Calculated properties

AgCaBr4 [P21/c] was studied in r2SCAN+rVV10 shifted to the HSE06 gap, where its refractive index along the b axis at 589 nm equals 1.97, its principal refractive index at 589 nm (27° from a) equals 2.26 and its index of refraction at 589 nm for light polarized 39° from the c-axis equals 2.62.
Within r2SCAN meta-GGA, PdIr2Ba [R3m] is found to have a D_calc of 11.21 g/cm^3, an average nearest-neighbor distance ⟨dNN⟩ of 2.738 Å, a cell parameter a of 4.370 Å, a lattice parameter c of 16.89 Å and a mean distance between the palladium site and the 6 closest atoms of 2.687 Å.